Simulation summary

At the r²SCAN level, orthorhombic Pd₈AgSb₂ (Immm) shows an ε2^inter(0.5 eV) of 60, an ε2^inter(0.75 eV) of 51, an ε2^inter(1 eV) of 49, an ε2^inter(1.25 eV) of 33, an ε2^inter(1.5 eV) of 25 and an ε2^inter(2 eV) of 18.
At the r²SCAN level, orthorhombic Pd₅Al₂ (Ibam) shows an ε2^inter(3 eV) of 11 and an ε2^inter(5 eV) of 5.1.
According to r²SCAN, tetragonal ThV₂Si₂C (P4/mmm) has an ε2^inter(0.5 eV) of 67, an ε2^inter(0.75 eV) of 38, an ε2^inter(1 eV) of 35, an ε2^inter(1.25 eV) of 29, an ε2^inter(1.5 eV) of 24 and an ε2^inter(2 eV) of 15.
At the r²SCAN level, orthorhombic YPtSn₄ (Cmcm) shows an ε2^inter(0.5 eV) of 68, an ε2^inter(0.75 eV) of 45, an ε2^inter(1 eV) of 38, an ε2^inter(1.25 eV) of 34, an ε2^inter(1.5 eV) of 34 and an ε2^inter(2 eV) of 28.
According to r²SCAN, BaCa3Rh (Imm2) has an ε2^inter(0.5 eV) of 52, an ε2^inter(0.75 eV) of 48, an ε2^inter(1 eV) of 33, an ε2^inter(1.25 eV) of 18, an ε2^inter(1.5 eV) of 13 and an ε2^inter(2 eV) of 8.9.
According to r²SCAN, tetragonal KLiSn (I4/mmm) has an ε2^inter(3 eV) of 11 and an ε2^inter(5 eV) of 3.6.
According to r²SCAN, orthorhombic Pd₃Ge₂ (Cmcm) has an ε2^inter(0.5 eV) of 53, an ε2^inter(0.75 eV) of 41, an ε2^inter(1 eV) of 31, an ε2^inter(1.25 eV) of 25, an ε2^inter(1.5 eV) of 20 and an ε2^inter(2 eV) of 18.
According to r²SCAN, tetragonal Ba₂Zn₄SnGe₃ (P-4m2) has an ε2^inter(3 eV) of 20 and an ε2^inter(5 eV) of 6.6.